Computed values

NiAlSi2 (P3m1) by a learned potential, at 300 K with vibrations, on a structure that the potential relaxed and DFT didn't → mean atomic volume at T = 300 K from a machine-learned force field with lattice vibrations 15.50 Å^3/atom
monoclinic Sn2Ni2Tb (P2_1/m) by a learned potential, at 300 K with vibrations, on a structure that the potential relaxed and DFT didn't → mean atomic volume at T = 300 K from a machine-learned force field with lattice vibrations 19.06 Å^3/atom